Simulation summary

[PBEsol, at the ground state's structure] Ca10Ac5P4NI20 (space group P1, #1), site: Ac5: predicted Ce³⁺ 5d level position below the host CBM = 0.27 eV
[PBEsol, at the ground state's structure] Ba2LuScH2O4 (space group P3121, #152): predicted Ce³⁺ 5d level position below the host CBM = 0.67 eV
[r2SCAN+U, at the ground state's structure] Rb5Gd2Sc3O10 (space group Cmcm, #63): predicted Ce³⁺ 5d level position below the host CBM = 0.29 eV
[PBEsol, at the ground state's structure] Sr2LaAlO5 (space group Ima2): predicted Ce³⁺ 5d level position below the host CBM = 0.59 eV